We ran r2SCAN+rVV10 on cesium europium chloride (100) (Pm3̄m) (CsCl-terminated, with EuCl₂ beneath and, on the other side, EuCl₂-terminated, with CsCl beneath) and found that its avg. surface energy γs is 0.28 J m⁻² and its directionally averaged mean tensile surface stress f is 0.1 N/m. We ran r2SCAN+rVV10 on TeS (011) (P1) (terminated by half a plane of Te, with S beneath) and found that its avg. surface energy γs is 0.27 J m⁻² and its directionally averaged mean tensile surface stress f is 0.3 N/m. We ran r2SCAN on Al₁₂Si (110) (Im3̄) (Si-terminated, with Al beneath and, on the other side, Al-terminated, with 2 Al beneath) and found that its avg. surface energy γs is 0.86 J m⁻² and its directionally averaged mean tensile surface stress f is 0.9 N/m. We ran r2SCAN on iron(II,III) oxide (110) (Imma) (Fe-terminated, with Fe₂O₄ beneath and, on the other side, Fe₂O₄-terminated, with Fe beneath) and found that its avg. surface energy γs is 1.24 J m⁻² and its directionally averaged mean tensile surface stress f is 0.6 N/m. We ran r2SCAN on cubic Laves phase ThMg₂ (100) (Th-terminated, with 2 Mg beneath and, on the other side, terminated by 2 Mg, with Th beneath) and found that its avg. surface energy γs is 1.14 J m⁻² and its directionally averaged mean tensile surface stress f is 0.5 N/m. We ran r2SCAN+rVV10 on Mg₃HgTe₄ (100) (P4̄3m) (terminated by half a plane of MgHg, with 2 Te beneath) and found that its avg. surface energy γs is 0.54 J m⁻², its E − E_VBM of occupied surface states is 0.47 eV and its directionally averaged mean tensile surface stress f is 0.0 N/m. We ran r2SCAN on the (0001) surface of LaGa2 (P6/mmm) (ending in La over 2 Ga and, on the other side, ending in 2 Ga over La) and found that its avg. surface energy γs is 1.40 J m⁻² and its directionally averaged mean tensile surface stress f is -0.1 N/m. We ran r2SCAN on Y₃Ru₄Ge₁₃ (210) (Pm3̄n) (terminated by Ge (out of 3 Ge), with Ge beneath and, on the other side, terminated by 2 Ge (out of 3 Ge), with Ge beneath) and found that its avg. surface energy γs is 1.14 J m⁻² and its directionally averaged mean tensile surface stress f is 0.7 N/m. We ran r2SCAN on the (100) surface of Ti4O (Pmmm) (ending in Ti6O over Ti6O2 and, on the other side, ending in Ti6O2 over Ti6O) and found that its avg. surface energy γs is 2.08 J m⁻² and its directionally averaged mean tensile surface stress f is 2.2 N/m. When Ce₅C₆Br₃ (201̄) (C2/m) (Br-terminated, with Ce beneath and, on the other side, C-terminated, with C beneath) is calculated with r2SCAN, the avg. surface energy γs is 0.66 J m⁻² and the directionally averaged mean tensile surface stress f is -0.2 N/m. When Co₂CrAl (100) (Fm3̄m) (terminated by 2 Co, with CrAl beneath and, on the other side, CrAl-terminated, with 2 Co beneath) is calculated with r2SCAN, the avg. surface energy γs is 2.77 J m⁻² and the directionally averaged mean tensile surface stress f is 2.1 N/m. We ran r2SCAN on the (20-1) surface of TaW8Mo3 (C2/m) (ending in half a plane of W over Mo and Ta and, on the other side, ending in half a plane of W over W, W, W, Mo and W) and found that its avg. surface energy γs is 3.95 J m⁻² and its directionally averaged mean tensile surface stress f is 3.3 N/m.